First-principles data

Calculations on Fe2 S2 Se1 (space group P1, No. 1) with r²SCAN+rVV10 (remark: the magnetic order is undecided) yield a magnetic moment of 0.08 μB/formula unit.
With r²SCAN+U, we obtain for B2 Hf1 Mn1 O6 (space group R-3, No. 148) a magnetic moment of 0.00 μB/formula unit.
Calculations on MnFe2PdPt2 (space group P4mm) with r²SCAN-L (remark: not the ground state) yield a magnetic moment of 11.12 μB/formula unit.
With r²SCAN, we obtain for As1 Co1 Li1 (space group P-62m, No. 189) a magnetic moment of 0.00 μB/formula unit.
Calculations on Cs2 Hf1 O12 Te1 W2 (space group C2/m, No. 12) with HSE yield a magnetic moment of 0.00 μB/formula unit.
With r²SCAN, we obtain for Au1 Cu6 O8 (space group P2/m, No. 10) (remark: the magnetic order is undecided) a magnetic moment of 0.03 μB/formula unit.
Calculations on Ag1 Co2 Cu2 (space group R-3m, No. 166) with LDA (remark: another spin order may be lower) yield a magnetic moment of 3.21 μB/formula unit.
With r²SCAN+rVV10, we obtain for Sr2C6(CO3)I2 (space group Amm2) a magnetic moment of 0.00 μB/formula unit.